AlCd2AsS2 (space group R3m) by r²SCAN+rVV10 => unit cell volume (hexagonal axes, 72 atoms) 1740 Å³
zinc-blende cadmium(II) telluride (space group F-43m) by r²SCAN+D4 => unit-cell volume (Z = 4) 278.4 Å³
double perovskite NbAlCa2O6 by BLYP => unit cell volume 232.0 Å³, number of formula units Z 2
TaZnPtNi (space group I-4m2) by DFT (r2SCAN) => cell volume (8 atoms) 113.3 Å³
gadolinium manganite (space group Pnma) by DFT (r2SCAN) (remark: not the ground state) => unit cell volume 228.4 Å³, number of formula units Z 4
MgPtZn2 (space group I4/mmm) by DFT (r2SCAN) => volume of the unit cell 117.4 Å³, number of atoms in the cell 8
Co2BaSb2 (space group I4/mmm) by TM => cell volume (Z = 2) 218.2 Å³
CeLiNS (space group P4/nmm) by r²SCAN+rVV10 => unit cell volume 130.2 Å³, number of atoms in the cell 8
Co4Pt4Ni (space group I4/mmm) by DFT (PBEsol) => cell volume 228.4 Å³, number of atoms in the cell 18
SnCrRbS4 (space group Pm) by r²SCAN+rVV10 => volume of the conventional unit cell 177.1 Å³, number of formula units Z 1
In2Mg6C (space group P4/mmm) by r²SCAN+rVV10 => cell volume V (9 atoms) 176.3 Å³
Zr6CrSb2 (space group P-62m) by PET-OMat-S (machine-learned potential) => conventional cell volume 194.6 Å³, number of atoms in the cell 9, volume per atom 21.62 Å³
Lu2Ba3O6 (space group R-3c) by DFT (PBEsol) => conventional cell volume (hexagonal axes) 1113 Å³, number of atoms in the cell 66
α-stannous oxide (space group P4/nmm) by optB88-vdW => unit cell volume (4 atoms) 73.36 Å³
rubidium silicate (space group Cmcm) by DFT (r2SCAN) => conventional cell volume (24 atoms) 440.9 Å³, volume per atom 18.37 Å³
cobalt monoselenide (space group P63/mmc) by DFT (PBEsol) => unit-cell volume 55.76 Å³, number of formula units Z 2, volume per atom 13.94 Å³